MgZn3O4 (space group Cm), (010) surface, 4.9 Å film / DFT-PBE / valence band maximum below the vacuum level: 5.83 eV